First-principles data

* CaSn2O5 (Cmcm), 300 K: r²SCAN lattice thermal conductivity 4.9 W/(m K), isotopically pure lattice thermal conductivity 4.9 W/(m K), lattice thermal conductivity in 100 nm grains 3.6 W/(m K), lattice thermal diffusivity 2.2 mm²/s, isochoric heat capacity 2.24 MJ/(m³ K), heat capacity weighted anharmonic linewidth percent of frequency 3.1
* ordered Mg0.5Zn0.5Te (Cm), 300 K: r²SCAN+rVV10 lattice thermal conductivity 8.4 W/(m K), isotopically pure lattice thermal conductivity 8.7 W/(m K), lattice thermal conductivity in 100 nm grains 3.9 W/(m K), lattice thermal diffusivity 6.6 mm²/s, isochoric heat capacity 1.28 MJ/(m³ K), heat capacity weighted anharmonic linewidth percent of frequency 0.97
* K2TcI6 (P21/c), at 300 K: r²SCAN+rVV10 lattice thermal conductivity 0.33 W/(m K), isotopically pure lattice thermal conductivity 0.33 W/(m K), lattice thermal conductivity in 100 nm grains 0.29 W/(m K), lattice thermal diffusivity 0.31 mm²/s, isochoric heat capacity 1.06 MJ/(m³ K), heat capacity weighted anharmonic linewidth percent of frequency 7.5
* Zn2As2O7 (C2/c), 300 K: r²SCAN lattice thermal conductivity (a) 1.9 W/(m K), lattice thermal conductivity (b) 2.5 W/(m K), lattice thermal conductivity (c) 2.9 W/(m K)
* Cu2O(SeO3) (P21/c), at 600 K: r²SCAN lattice thermal conductivity 2.0 W/(m K), isotopically pure lattice thermal conductivity 2.0 W/(m K), lattice thermal conductivity in 100 nm grains 1.6 W/(m K), lattice thermal diffusivity 0.64 mm²/s, isochoric heat capacity 3.05 MJ/(m³ K), heat capacity weighted anharmonic linewidth percent of frequency 4.3
* SrCaIn4O8 (R3m), 600 K: r²SCAN lattice thermal conductivity 2.9 W/(m K), isotopically pure lattice thermal conductivity 2.9 W/(m K), lattice thermal conductivity in 100 nm grains 2.2 W/(m K), lattice thermal diffusivity 1.1 mm²/s, isochoric heat capacity 2.67 MJ/(m³ K), heat capacity weighted anharmonic linewidth percent of frequency 4.5
* GeTe2 (I-42d), 300 K: r²SCAN+rVV10 lattice thermal conductivity 1.3 W/(m K), isotopically pure lattice thermal conductivity 1.3 W/(m K), lattice thermal conductivity in 100 nm grains 1.0 W/(m K), lattice thermal diffusivity 1.1 mm²/s, isochoric heat capacity 1.18 MJ/(m³ K), heat capacity weighted anharmonic linewidth percent of frequency 1.6
* Al11O15N (P1), 300 K: r²SCAN lattice thermal conductivity (a) 29 W/(m K), lattice thermal conductivity (b) 29 W/(m K), lattice thermal conductivity (c) 27 W/(m K)
* TaCl4 (C2/m), at 300 K: r²SCAN+rVV10 lattice thermal conductivity (a) 0.76 W/(m K), lattice thermal conductivity (b) 8.6 W/(m K), lattice thermal conductivity (c) 0.81 W/(m K)
* BaAu2GeSe4 (I222), at 300 K: r²SCAN+rVV10 lattice thermal conductivity 0.97 W/(m K), isotopically pure lattice thermal conductivity 0.98 W/(m K), lattice thermal conductivity in 100 nm grains 0.80 W/(m K), lattice thermal diffusivity 0.67 mm²/s, isochoric heat capacity 1.45 MJ/(m³ K), heat capacity weighted anharmonic linewidth percent of frequency 3.1